Computed values

* HoInNi4 (P63mc, #186): DFT (r2SCAN) unit-cell volume (Z = 2) 169.0 Å³, volume per atom 14.08 Å³
* MgZnO2 (Cm): rigid-ion Morse (force field) unit-cell volume 284.3 Å³, number of formula units Z 6
* AsIn3NSb (P3m1, #156): PET-MAD-S 1.6 (machine-learned potential) unit-cell volume 306.2 Å³, number of atoms in the cell 12
* CMo2 (P-3m1): DFT-PBEsol unit-cell volume 36.77 Å³, number of atoms in the cell 3